First-principles data

Within r²SCAN, tetragonal TiCu$_{2}$Co$_{2}$ [I4/mmm] (remark: another spin order may be lower) is found to have a magnetic moment of 3.63 μB per formula unit.
Within r2SCAN+U, triclinic Ti$_{5}$O$_{8}$ [P1] is found to have a magnetic moment per formula unit of 2.67 μB.
Within r2SCAN+rVV10, monoclinic lithium ditellurite [C2/c] is found to have a magnetic moment of 0.00 μB per formula unit.
trigonal Y$_{3}$SnCN [P-3m1] was studied in r²SCAN, where its magnetic moment equals 0.2 μB per formula unit.
Within r2SCAN+rVV10, GdAsTe [Pnma] is found to have a total spin moment of 0.00 μB/formula unit.
tetragonal TaRh [P4/mmm] was studied in GGA-PBE, where its magnetic moment per formula unit equals 0.00 μB.
tetragonal GdPt$_{2}$Ge$_{2}$ [P4/nmm] was studied in HSE (remark: other calculations of this phase find no net moment), where its magnetic moment per formula unit equals 7.40 μB.
tetragonal Ti$_{4}$IrSb$_{2}$ [I4/mcm] was studied in r²SCAN, where its total magnetic moment per formula unit equals 0.00 μB.
trigonal AgRh$_{2}$Ir$_{3}$Sb$_{4}$Te$_{2}$Se$_{6}$ [P-3] was studied in DFT-LDA, where its net magnetic moment equals 0.00 μB per formula unit.
monoclinic iron orthoniobate [C2/m] was studied in r2SCAN+U, where its total magnetic moment per formula unit equals 0.00 μ_B.
Within r²SCAN, ThRhC2 [Amm2] is found to have a magnetic moment per formula unit of 0.00 μB.
Within HSE, Na2BeS2 [Ibam] is found to have a magnetic moment of 0.00 μB per formula unit.
Fe5Pt3 [P4/mmm] was studied in r²SCAN (remark: the magnetic order is undecided), where its total spin moment equals 16.29 μB/formula unit.
trigonal EuMn$_{2}$Sb$_{2}$ [P3m1] was studied in GGA-PBEsol (remark: another spin order may be lower), where its net moment per formula unit equals 6.93 μB.
monoclinic Rb$_{3}$AlS$_{3}$ [C2/m] was studied in r²SCAN, where its total magnetic moment per formula unit equals 0.00 μ_B.
Within r2SCANh, tetragonal NaInTe$_{2}$ [I4/mcm] is found to have a magnetic moment per formula unit of 0.00 μB.
famatinite-type Cu$_{3}$SbSe$_{4}$ was studied in r2SCAN+rVV10, where its magnetic moment equals 0.00 μB/formula unit.
Within r2SCAN+rVV10, hexagonal germanium diiodide [P6$_{3}$mc] is found to have a net magnetisation of 0.00 μB per formula unit.
Within rev-vdW-DF2, trigonal PdBrF [P3m1] is found to have a total magnetic moment of 0.00 μB per formula unit.
Within r²SCAN, cubic perovskite AgNiF3 [Pm-3m] is found to have a net magnetic moment of 0.00 μB per formula unit.
hexagonal EuPt$_{4}$In$_{2}$Al$_{2}$ [P6$_{3}$/mmc] was studied in PBE+U (remark: another spin order may be lower), where its total magnetic moment equals 7.15 μB/formula unit.
Within HSE, rhombohedral Li$_{4}$MgP$_{2}$ [R-3m] is found to have a magnetic moment of 0.00 μB per formula unit.
triclinic La$_{5}$YMo$_{2}$O$_{12}$ [P1] was studied in HISS (remark: not the ground state), where its magnetic moment equals 6.0 μB per formula unit.
rhombohedral Nb$_{3}$Fe$_{8}$Ni [R3m] was studied in r²SCAN, where its net magnetic moment equals 16.38 μB per formula unit.